Computed values

r²SCAN predicts that amorphous Hf54Lu46 oxynitride with 29% N (remark: a learned potential made the glass) has a DC dielectric constant of 20.317.

r²SCAN predicts that amorphous Ti30Nb27Zr24Si19 oxide (remark: a learned potential made the glass) has a DC dielectric constant of 19.846.

r²SCAN gives amorphous Ge44Se56 (at.%) (remark: a learned potential made the glass) a DC dielectric constant of 16.309.